Q: What does r²SCAN give for L10 CrPt (P4/mmm)?
A: The per-atom electron population of the occupied Cr(3d) states is 4.9, the normalized first moment of the occupied Cr 3d projected density of states about EF is -2.00 eV, the per-atom electron population of the occupied Pt(5d) states is 8.9 and the normalized first moment of the occupied Pt 5d projected density of states about EF is -3.91 eV.

Q: What does r²SCAN give for L12 TaCo3 (Pm-3m)?
A: The ρ_calc is 12.54 g/cm³ and the DOS at EF is 0.67 per eV per atom.
Measurements on it find a density of 12.25 g/cm³ (α, Cu3Au type, X-ray density, metastable phase, X-ray diffraction).

Q: What does r2SCAN + SOC give for triclinic NH4Li(NH3)4PNH2S3·NH3 (P-1)?
A: The valence-band spin splitting is 0.00 meV, the valence-band spin-splitting strength αv is 0.00 eV Å, the conduction-band spin splitting Δc is 0.00 meV and the spin-splitting parameter α of the conduction band is 0.00 eV Å.

Q: What does r2SCAN+rVV10 give for triclinic C9H21P (P-1)?
A: The E_form is -0.2 eV atom⁻¹.